Calculations on HfPdGa2 (space group Cmcm) with r2SCAN yield a closest Ga–Ga contact distance of 2.52 angstrom, a minimum Pd–Ga interatomic distance of 2.52 angstrom and a minimum Hf–Pd interatomic distance of 2.82 angstrom. Calculations on AgScS2 (space group P3m1) with r2SCAN yield a minimum Ag–S interatomic distance of 2.43 angstrom and a minimum Sc–S interatomic distance of 2.56 angstrom. Calculations on CuW2Cl10 (space group P-1) with r2SCAN+U+rVV10 yield a minimum Cu–Cl interatomic distance of 2.29 angstrom and a minimum W–Cl interatomic distance of 2.29 angstrom. Calculations on C18H17BrN2O2 (space group P21) with r2SCAN+rVV10 yield a minimum H–O interatomic distance of 0.98 angstrom, a minimum H–N interatomic distance of 1.02 angstrom, a minimum C–H interatomic distance of 1.08 angstrom, a minimum C–O interatomic distance of 1.24 angstrom, a minimum C–N interatomic distance of 1.33 angstrom and a closest C–C contact distance of 1.38 angstrom. With r2SCAN, we obtain for Sc3AuC (space group P-6) a closest C–C contact distance of 1.59 angstrom, a minimum Sc–C interatomic distance of 2.26 angstrom and a minimum Sc–Au interatomic distance of 2.70 angstrom. Calculations on Tl3Pb2Br8 (space group C2/m) with r2SCAN+rVV10 yield a minimum Pb–Br interatomic distance of 2.97 angstrom and a minimum Tl–Br interatomic distance of 3.10 angstrom. With r2SCAN, we obtain for MgGa2Sn (space group P4/mmm) a minimum Ga–Sn interatomic distance of 3.04 angstrom and a minimum Mg–Ga interatomic distance of 3.04 angstrom. With r2SCAN+rVV10, we obtain for C10H14FN5O5 (space group P21) a minimum H–O interatomic distance of 0.98 angstrom, a minimum H–N interatomic distance of 1.01 angstrom, a minimum C–H interatomic distance of 1.08 angstrom, a minimum C–O interatomic distance of 1.24 angstrom, a minimum C–N interatomic distance of 1.31 angstrom and a minimum C–F interatomic distance of 1.40 angstrom. Calculations on Sc4Co3Pt (space group R-3m) with r2SCAN yield a minimum Sc–Co interatomic distance of 2.69 angstrom and a minimum Sc–Pt interatomic distance of 2.78 angstrom. Calculations on SrYCoO4 (space group Aem2) with r2SCAN+U yield a minimum Co–O interatomic distance of 1.88 angstrom, a minimum Y–O interatomic distance of 2.26 angstrom and a minimum Sr–O interatomic distance of 2.36 angstrom. With r2SCAN, we obtain for KSbTeO6 (space group P312) a minimum Te–O interatomic distance of 1.94 angstrom, a minimum Sb–O interatomic distance of 2.00 angstrom and a minimum K–O interatomic distance of 2.76 angstrom. Calculations on ScWC2 (space group P63/mmc) with r2SCAN yield a minimum W–C interatomic distance of 2.18 angstrom and a minimum Sc–C interatomic distance of 2.28 angstrom.